Compound & Symmetry & System & Theory & Remark & Result \\
\hline
Rb2K2ZnSb2 & R-3m & - & r2SCAN+rVV10 & - & bulk modulus K 14 GPa \\
Ti2Rh & I4/mmm & - & r²SCAN & - & bulk modulus K 174 GPa \\
ZrOTe & P4/nmm & tellurium on the oxygen site, in the growth regime where the defect forms most readily & r2SCAN+rVV10 with HSE06 band edges & further charges may be stable & midgap formation energy 5.54 eV \\
C4H6Mn2O6 & P2_1/c & - & r2SCAN+U+rVV10 & - & rms displacement of C along the a axis at 298 K 0.097 Å; √⟨u_b²⟩ of C at 298 K 0.128 Å; u_rms of C along c at 298 K 0.150 Å; rms displacement of O along the a axis at 298 K 0.115 Å; √⟨u_b²⟩ of O at 298 K 0.114 Å; u_rms of O along c at 298 K 0.131 Å \\
CaFe4Si6 & I-42m & - & r²SCAN & - & ⟨μ_spin(Fe)⟩ including induced moments 0.61 Bohr magnetons \\
VAs & P-6m2 & - & r²SCAN & - & position of the reflectivity dip 410 nm; reflectance at the local minimum of the reflection spectrum 30 % \\
LuSbO4 & P2/c & - & SevenNet-l3i5 (machine-learned potential) & without LO-TO splitting & highest-frequency Γ mode without LO–TO splitting 721 cm⁻¹ \\
IrPt2Zn3 & Cmmm & - & r²SCAN & - & reflectivity for light of wavelength 450 nm 52 %; reflectivity for light of wavelength 550 nm 56 %; reflectivity for light of wavelength 633 nm 59 %; reflectivity for light of wavelength 650 nm 59 % \\